First-principles data

GaN(10-10) (P6<sub>3</sub>mc) deposited on Zr<sub>3</sub>N<sub>4</sub>(100) (Pnma) by r2SCAN+rVV10 → interface separation energy 1.91 J m⁻², minimum atom–atom distance between film and substrate 1.98 Å, interface dipole -7.55e-05 eV
lanthanum yttrium platinum germanide La<sub>2</sub>YPt<sub>3</sub>Ge<sub>4</sub> (space group P-4m2) by r²SCAN → density of states at the Fermi energy 0.36 per eV per atom
lanthanum selenide LaSe<sub>2</sub> (space group C2/m) by HSE06 → density ρ 5.557 g cm⁻³, mean nearest-neighbour (NN) spacing 2.808 Å, a-axis lattice constant 8.415 Å, b-axis length 5.374 Å, lattice parameter c 7.952 Å, lattice angle β of the conventional cell 99.33 °
magnesium manganese iron nitride MgMnFe<sub>2</sub>N (space group P4/mmm) by LDA+SOC → net magnetic moment μ 0.6 μB per atom
marcasite-type OsP<sub>2</sub> by r²SCAN → binding energy per atom relative to free atoms (SOC included) 5.45 eV/atom
zirconium copper silicide ZrCu<sub>3</sub>Si<sub>2</sub> (space group C2/m) by r²SCAN → density of states at the Fermi energy 0.25 per eV per atom
WMo2TiSe8 (space group P3m1) by r2SCAN+D3(BJ) → calculated band-gap energy 0.0 eV
LaGeBO<sub>5</sub> stillwellite (space group P3<sub>1</sub>), at 300 kelvin by r²SCAN → κ<sub>lat</sub> 3.4 W/m-K, κ<sub>L</sub> (isotopically pure) 3.4 W/m-K, lattice thermal conductivity including grain-boundary scattering (100 nm grains) 2.5 W/m-K, lattice component of thermal diffusivity 1.5 mm²/s, C<sub>V</sub> per unit volume 2.27 MJ/(m³ K), anharmonic phonon linewidth as a percentage of phonon frequency (weighted by heat capacity) 2.1
Sc<sub>4</sub>Ir<sub>2</sub>In intermetallic (space group R-3m), neutral indium vacancy defect, vs. pure elements, 49 atoms/cell by r²SCAN → ΔE<sub>f</sub> 1.5 eV
C<sub>14</sub>H<sub>12</sub>BrNO (space group P2<sub>1</sub>) by r2SCAN+rVV10 → average Bader volume of C 10.1 Å3, average Bader volume of H 6.3 Å3, average Bader volume of O 14.0 Å3, average Bader volume of N 13.9 Å3, average Bader volume of Br 34.4 Å3
Ti2TaVN2 (space group P4mm), -1.5% biaxial strain in the (100) plane by PBEsol+DMFT → largest long-lived d-shell local moment in the paramagnetic state 0.214 μ_B, instantaneous d-shell moment (maximum over sites) 1.819 μ_B, quasi-particle mass in units of the bare band mass 1.202
YbMnSb2 (space group P4/nmm) by r²SCAN → EFG tensor eigenvalue V<sub>zz</sub> for Mn 0.97 ×10²¹ V/m², asymmetry parameter η of the Mn EFG tensor 0.00, Mn quadrupolar coupling magnitude 7.74 MHz, highest nuclear quadrupole resonance frequency of manganese 2.32 MHz
manganese scandium oxide Mn<sub>2</sub>ScO<sub>4</sub> (space group Imma) by r2SCAN+U shifted to the HSE06 gap → calculated blueshift of the absorption onset from the bandgap 0.15 eV, direct absorption edge (α = 10 μm⁻¹) 2.49 eV, direct-transition absorption coefficient α(589 nm) 0.00 per μm, ideal PCE at 0.5 μm absorber thickness (direct transitions only) 14.0 %
La<sub>4</sub>CoBi<sub>2</sub> intermetallic (space group I4/mmm) by r2SCAN+rVV10 → net magnetic moment μ 0.0 μB per atom
rubidium plutonium oxide Rb<sub>6</sub>PuO<sub>6</sub> (space group R-3) by r2SCAN+U → formation enthalpy -1.9 eV/atom
Co2Pd8Pt (space group C2/m) by r2SCAN + spin-orbit coupling → Co orbital magnetic moment (spin quantization axis along b) 0.080 μ_B, Pt orbital magnetic moment (spin quantization axis along b) 0.125 μ_B